DFT results

* Sr$_2$CrO$_3$Cl (P4/nmm): r2SCAN+U shifted to the HSE06 gap ordinary refractive index at 589 nm 1.95, c-axis refractive index at 589 nm 1.96
* RbMoBr$_3$Cl$_3$ (Cm): r2SCAN+U+rVV10 shifted to the HSE06 gap refractive index at 589 nm for light polarized at 18° to a 1.88, index of refraction along b at a wavelength of 589 nm 2.30, refractive index at 589 nm at 62° to the c axis 2.62
* CoN$_2$F$_2$ (P-3m1): r2SCAN+rVV10 shifted to the HSE06 gap ordinary refractive index at 589 nm 1.44, c-axis refractive index at 589 nm 1.52
* TlUSeS$_2$ (Pmmn): r2SCAN+rVV10 shifted to the HSE06 gap refractive index for 589 nm light polarised parallel to the a-axis 3.79, index of refraction along b at a wavelength of 589 nm 3.30, c-axis refractive index at 589 nm 3.69
* Ba$_{12}$SrCa$_3$Ru$_8$O$_{36}$ (P-3m1): r2SCAN shifted to the HSE06 gap ordinary refractive index at 589 nm 2.30, c-axis refractive index at 589 nm 2.53
* cuprous chromite (R-3m): r2SCAN+U shifted to the HSE06 gap ordinary refractive index at 589 nm 2.61, c-axis refractive index at 589 nm 2.36
* Li$_4$MnPdO$_6$ (C2): r2SCAN+U shifted to the HSE06 gap RI (λ = 589 nm, ⊥ ab plane) 2.30, index of refraction along b at a wavelength of 589 nm 2.50, refractive index for 589 nm light polarised parallel to the a-axis 2.52
* Eu2ThH8 (Immm): r2SCAN shifted to the HSE06 gap refractive index for 589 nm light polarised parallel to the a-axis 1.70, index of refraction along b at a wavelength of 589 nm 2.10, c-axis refractive index at 589 nm 2.18
* Sr2GeSe4 (P21/m): r2SCAN+rVV10 shifted to the HSE06 gap refractive index at 589 nm nearly normal to the bc plane 2.52, refractive index at 589 nm at 8° to the c axis 2.56, index of refraction along b at a wavelength of 589 nm 2.59
* Tl$_2$InMoF$_6$ (Pmmn): r2SCAN+U shifted to the HSE06 gap refractive index for 589 nm light polarised parallel to the a-axis 2.06, index of refraction along b at a wavelength of 589 nm 2.01, c-axis refractive index at 589 nm 1.91
* RaSrTe2 (R-3m): r2SCAN+rVV10 shifted to the HSE06 gap ordinary refractive index at 589 nm 2.48, c-axis refractive index at 589 nm 2.50
* K$_3$PO$_3$S (R3c): r2SCAN shifted to the HSE06 gap ordinary refractive index at 589 nm 1.64, c-axis refractive index at 589 nm 1.71